First-principles data

| formula | symmetry | theory | remark | result |
|---|---|---|---|---|
| BaSc4Os2Sn | P4mm | r²SCAN+rVV10 | - | total spin moment per formula unit 0.00 μB |
| Sc3SiSe2 | C2/m | r2SCAN | - | magnetic moment 0.00 μB/formula unit |
| Hf3Pd3Sb4 | I-43d | r2SCAN | - | total magnetic moment per formula unit 0.00 μB |
| NaNpCl6 | C2/m | r²SCAN+rVV10 | - | M_tot per f.u. 2.0 μB |
| VFe5Al4 | P4/mmm | r2SCAN | - | magnetic moment 2.31 μB per formula unit |
| Rb6NiHgBi4 | Pmmn | PBE | - | magnetic moment 0.00 μB/formula unit |
| MgAsP | Pna2_1 | r2SCAN | - | magnetic moment per formula unit 0.00 μB |
| MoAlSi | I4mm | r2SCAN | - | net moment 0.00 μB/formula unit |
| Sn2VSe3Te3 | P3m1 | PBE+D3(BJ) | another spin order may be lower | magnetic moment 1.30 μB/formula unit |
| RuB2 | Pnma | r²SCAN+rVV10 | - | net magnetic moment 0.00 μB/formula unit |
| CsK2MnH6 | I4/mmm | r2SCAN | - | net moment per formula unit 0.00 μB |
| CePdGa6 | P4/mmm | r2SCAN | the magnetic order is undecided | magnetic moment per formula unit 1.06 μB |